Within r2SCAN, CoBiAs (P21/c) is found to have a convex hull distance ΔE_hull of 84 meV atom⁻¹, a cohesive energy of 3.35 eV/atom, a DOS at the Fermi level of 0.10 per eV per atom, a Sommerfeld parameter γ from the bare DOS at E_F of 0.72 mJ/(mol K²), a D_calc of 10.06 g cm⁻³ and an E_form (SOC) of -0.023 eV/atom. Within PBEsol+DMFT, V2Al (I4/mmm) is found to have a Sommerfeld coefficient of 8.049 mJ/(mol K²). Within r2SCAN, SrGe(BO3)2 (R-3) is found to have a S_vib at 50 K of 8 J/(mol K), a S_vib at 100 K of 34 J/(mol K), a S_vib at 200 K of 93 J/(mol K), a S_vib at 298 K of 147 J/(mol K), a S_vib at 600 K of 276 J/(mol K) and a S_vib at 1000 K of 390 J/(mol K). Within PBEsol+DMFT, gamma-titanium aluminide (TiAl) (uniaxially strained by -3% along [001]) is found to have a Sommerfeld coefficient of 5.742 mJ/(mol K²). Within PBEsol+DMFT, intermetallic Ta2W2Ru (P-1) is found to have a Sommerfeld coefficient of 9.735 mJ/(mol K²). Within r2SCAN, Y6Co2Rh (C2/m) is found to have a convex hull distance ΔE_hull of 58 meV atom⁻¹, a cohesive energy of 4.63 eV/atom, a DOS at the Fermi level of 0.71 per eV per atom, a Sommerfeld parameter γ from the bare DOS at E_F of 15.03 mJ/(mol K²) and a D_calc of 5.81 g cm⁻³. Within r2SCAN+rVV10, amorphous Al53Ge36Sr11 oxide (remark: a learned potential made the glass) is found to have a vibrational contribution to the entropy at 300 K of 2.00 k_B per atom and a ZPVE of 82.5 meV atom⁻¹. Within r2SCAN, quasi-harmonic to first order, at constant pressure, with the electrons' part, if any, Na6Ag7 (R-3m) is found to have a C_P (r²SCAN, T = 300 K) of 330 J/(mol K). Within r2SCAN+U, Ag2Ni3F8 (silver nickel fluoride) (C2/m) is found to have an isochoric molar heat capacity at 50 K of 66 J/(mol K), an isochoric molar heat capacity at 100 K of 146 J/(mol K), an isochoric molar heat capacity at 200 K of 243 J/(mol K), an isochoric molar heat capacity at 298 K of 282 J/(mol K), an isochoric molar heat capacity at 600 K of 312 J/(mol K) and an isochoric molar heat capacity at 1000 K of 320 J/(mol K). Cr3Si-type Zr3Hg was studied in r2SCAN, where its convex hull distance ΔE_hull equals 0.0 meV atom⁻¹, its cohesive energy equals 4.60 eV/atom, its DOS at the Fermi level equals 0.73 per eV per atom, its Sommerfeld parameter γ from the bare DOS at E_F equals 6.88 mJ/(mol K²), its D_calc equals 9.04 g cm⁻³ and its E_form (SOC) equals -0.263 eV/atom. Within r2SCAN+rVV10, La7NBr12 (R-3) is found to have a convex hull distance ΔE_hull of 69 meV atom⁻¹, a cohesive energy of 4.62 eV/atom, a DOS at the Fermi level of 0.35 per eV per atom, a Sommerfeld parameter γ from the bare DOS at E_F of 16.6 mJ/(mol K²) and a D_calc of 5.08 g cm⁻³. EuPd2(SO4)4 (C2/m) was studied in r2SCAN, where its convex hull distance ΔE_hull equals 6 meV atom⁻¹, its cohesive energy equals 4.38 eV/atom, its DOS at the Fermi level equals 0.44 per eV per atom, its Sommerfeld parameter γ from the bare DOS at E_F equals 23.7 mJ/(mol K²) and its D_calc equals 3.82 g cm⁻³. intermetallic TiFe (Pm-3m) was studied in r2SCAN, where its convex hull distance ΔE_hull equals 0.0 meV atom⁻¹, its cohesive energy equals 4.90 eV/atom, its DOS at the Fermi level equals 0.19 per eV per atom, its Sommerfeld parameter γ from the bare DOS at E_F equals 0.88 mJ/(mol K²) and its D_calc equals 6.79 g cm⁻³. Measurements on it find a Sommerfeld coefficient of 0.18 mJ/(mol K²) (CsCl type, annealed) and a density of 6.5 g/cm³ (298 K, as-cast). intermetallic CaGd2Cu2Al7 (R-3m) was studied in r2SCAN, where its convex hull distance ΔE_hull equals 2 meV atom⁻¹, its cohesive energy equals 4.06 eV/atom, its DOS at the Fermi level equals 0.34 per eV per atom, its Sommerfeld parameter γ from the bare DOS at E_F equals 9.6 mJ/(mol K²) and its D_calc equals 4.96 g cm⁻³. Sc3MgN (scandium magnesium nitride) (Cm) was studied in r2SCAN, where its convex hull distance ΔE_hull equals 74 meV atom⁻¹, its cohesive energy equals 4.54 eV/atom, its DOS at the Fermi level equals 0.68 per eV per atom, its Sommerfeld parameter γ from the bare DOS at E_F equals 8.00 mJ/(mol K²) and its D_calc equals 3.01 g cm⁻³. Within r2SCAN, intermetallic MnPdAu2 (P4/mmm) is found to have a convex hull distance ΔE_hull of 51 meV atom⁻¹, a cohesive energy of 3.84 eV/atom, a DOS at the Fermi level of 0.28 per eV per atom, a Sommerfeld parameter γ from the bare DOS at E_F of 2.68 mJ/(mol K²), a D_calc of 14.09 g cm⁻³ and an E_form (SOC) of -0.307 eV/atom. Dy6FeTe2 (P-62m) was studied in r2SCAN+rVV10, where its isochoric molar heat capacity at 50 K equals 121.5 J/(mol K), its isochoric molar heat capacity at 100 K equals 187.2 J/(mol K), its isochoric molar heat capacity at 200 K equals 214.2 J/(mol K), its isochoric molar heat capacity at 298 K equals 219.6 J/(mol K), its isochoric molar heat capacity at 600 K equals 223.2 J/(mol K) and its isochoric molar heat capacity at 1000 K equals 224.1 J/(mol K). amorphous Hf0.57Al0.43O1.343N0.295 was studied in r2SCAN+rVV10 (remark: a learned potential made the glass), where its vibrational contribution to the entropy at 300 K equals 2.12 k_B per atom and its ZPVE equals 76.9 meV atom⁻¹. Within r2SCAN, intermetallic CaYAu5Ga2 (P4/mmm) is found to have a convex hull distance ΔE_hull of 94 meV atom⁻¹, a cohesive energy of 3.81 eV/atom, a DOS at the Fermi level of 0.39 per eV per atom, a Sommerfeld parameter γ from the bare DOS at E_F of 8.37 mJ/(mol K²), a D_calc of 11.72 g cm⁻³ and an E_form (SOC) of -0.594 eV/atom. Cu5Si2Te7 (C2) was studied in r2SCAN+rVV10, where its convex hull distance ΔE_hull equals 2 meV atom⁻¹, its cohesive energy equals 3.53 eV/atom, its DOS at the Fermi level equals 0.32 per eV per atom, its Sommerfeld parameter γ from the bare DOS at E_F equals 10.6 mJ/(mol K²), its D_calc equals 5.92 g cm⁻³ and its E_form (SOC) equals -0.105 eV/atom. Within r2SCAN, Zn2InSbO6 (R3) is found to have an isochoric molar heat capacity at 50 K of 31 J/(mol K), an isochoric molar heat capacity at 100 K of 83 J/(mol K), an isochoric molar heat capacity at 200 K of 155 J/(mol K), an isochoric molar heat capacity at 298 K of 194 J/(mol K), an isochoric molar heat capacity at 600 K of 232 J/(mol K) and an isochoric molar heat capacity at 1000 K of 243 J/(mol K). Within r2SCAN, CdSb2O6 (P-31m) is found to have an isochoric molar heat capacity at 50 K of 28.8 J/(mol K), an isochoric molar heat capacity at 100 K of 67.5 J/(mol K), an isochoric molar heat capacity at 200 K of 127.8 J/(mol K), an isochoric molar heat capacity at 298 K of 165.6 J/(mol K), an isochoric molar heat capacity at 600 K of 206.1 J/(mol K) and an isochoric molar heat capacity at 1000 K of 217.8 J/(mol K). LaAlIrO6 (lanthanum aluminum iridium oxide) (P-31c) was studied in r2SCAN, where its isochoric molar heat capacity at 50 K equals 28.8 J/(mol K), its isochoric molar heat capacity at 100 K equals 64.8 J/(mol K), its isochoric molar heat capacity at 200 K equals 127.8 J/(mol K), its isochoric molar heat capacity at 298 K equals 165.6 J/(mol K), its isochoric molar heat capacity at 600 K equals 206.1 J/(mol K) and its isochoric molar heat capacity at 1000 K equals 217.8 J/(mol K). Na3CoMn3S8 (R-3m) was studied in r2SCAN, where its convex hull distance ΔE_hull equals 41 meV atom⁻¹, its cohesive energy equals 3.72 eV/atom, its DOS at the Fermi level equals 0.33 per eV per atom, its Sommerfeld parameter γ from the bare DOS at E_F equals 11.6 mJ/(mol K²) and its D_calc equals 3.26 g cm⁻³. MgAs2O6 (P-31m) was studied in r2SCAN, where its min. optical phonon freq. at Γ (imag. as negative) equals 200.8 1/cm, its coefficient of linear expansion at 300 K averaged over the three principal axes equals 7.720 10⁻⁶/K, its linear thermal expansion coefficient perpendicular to the c axis at 300 K equals 5.216 10⁻⁶/K, its linear thermal expansion coefficient parallel to the c axis at 300 K equals 12.73 10⁻⁶/K, its thermodynamic Grüneisen parameter γ_th at 300 K equals 1.196 and its C_p at 300 K equals 150.84 J/(mol K). Y6N5 (yttrium nitride) (C2/m) was studied in r2SCAN, where its convex hull distance ΔE_hull equals 10 meV atom⁻¹, its cohesive energy equals 6.20 eV/atom, its DOS at the Fermi level equals 0.19 per eV per atom, its Sommerfeld parameter γ from the bare DOS at E_F equals 4.8 mJ/(mol K²) and its D_calc equals 5.61 g cm⁻³. Within PBEsol, TaWAs2 (tantalum tungsten arsenide) (Imm2) is found to have a min. optical phonon freq. at Γ (imag. as negative) of 121.2 1/cm, a coefficient of linear expansion at 300 K averaged over the three principal axes of 6.121 10⁻⁶/K, a thermodynamic Grüneisen parameter γ_th at 300 K of 1.588, a C_p at 300 K of 94.72 J/(mol K) and a S(298.15 K) of 126.04 J/(mol K). Within PBEsol+DMFT, Pd2As3N (P21) is found to have a Sommerfeld coefficient of 3.156 mJ/(mol K²). Within r2SCAN, intermetallic Ir3PdAl4 (P4/mmm) is found to have a convex hull distance ΔE_hull of 38 meV atom⁻¹, a cohesive energy of 5.95 eV/atom, a DOS at the Fermi level of 0.27 per eV per atom, a Sommerfeld parameter γ from the bare DOS at E_F of 5.20 mJ/(mol K²), a D_calc of 12.06 g cm⁻³ and an E_form (SOC) of -0.949 eV/atom. intermetallic ZrNbMn2 (P4/mmm) was studied in PBEsol+DMFT, where its Sommerfeld coefficient equals 13.436 mJ/(mol K²). VCoAs (vanadium cobalt arsenide) (Pnma) was studied in r2SCAN, quasi-harmonic to first order, at constant pressure, with the electrons' part, if any, where its C_P (r²SCAN, T = 300 K) equals 69.3 J/(mol K). TbRu2B2 (I4/mmm) was studied in PBEsol+DMFT, where its Sommerfeld coefficient equals 8.280 mJ/(mol K²).